* Ba6Sn2NF (Fm-3m): r²SCAN+rVV10 C11 73.4 GPa, C12 18.3 GPa, C44 24.9 GPa
* MgRhBi (F-43m): DFT (r2SCAN) mean atoms-in-molecules (AIM) basin volume for Mg 6.6 Å³, mean atoms-in-molecules (AIM) basin volume for Rh 27.2 Å³, mean atoms-in-molecules (AIM) basin volume for Bi 30.4 Å³